r2SCAN+rVV10 run on TlLaSe2 [R-3m] finished: volume of the conventional unit cell (hexagonal axes, Z = 3) = 381.1 Å³, volume per atom = 31.76 Å³
EAM (force field) run on W5Mo3 [Pm] finished: volume of the conventional unit cell = 132.7 Å³, number of formula units Z = 1
PBEsol run on NbPb2 [Fddd] finished: volume of the conventional unit cell = 1133 Å³, number of atoms in the cell = 48, volume per atom = 23.61 Å³
r2SCAN+rVV10 run on Tl2MgTe2 [P-3m1] finished: volume of the conventional unit cell = 159.2 Å³, number of formula units Z = 1
r2SCAN run on Pd5PtCu2 [I4/mmm] finished: volume of the conventional unit cell (16 atoms) = 226.8 Å³
SevenNet-l3i5 (machine-learned potential) run on Ca2PdAu3In2 [P3m1] finished: volume of the conventional unit cell = 181.1 Å³, number of formula units Z = 1
PBEsol run on Sc2SnO5 [Cmcm] finished: volume of the conventional unit cell (Z = 4) = 425.8 Å³
PBEsol run on Cu4Zn2Ge2S4TeSe3 [P1] finished: volume of the conventional unit cell (16 atoms) = 324.7 Å³
PBEsol run on elemental bismuth-I finished: volume of the conventional unit cell (hexagonal axes, 6 atoms) = 206.6 Å³, volume per atom = 34.43 Å³
HSE06 run on In3O3N [R-3m] finished: volume of the conventional unit cell (hexagonal axes) = 572.0 Å³, number of formula units Z = 6
r2SCAN0 run on In3AlPAs3 [R3m] finished: volume of the conventional unit cell (hexagonal axes) = 620.6 Å³, number of formula units Z = 3
r2SCAN run on Ra2SrOsO6 [Fm-3m] finished: volume of the conventional unit cell = 647.2 Å³, number of atoms in the cell = 40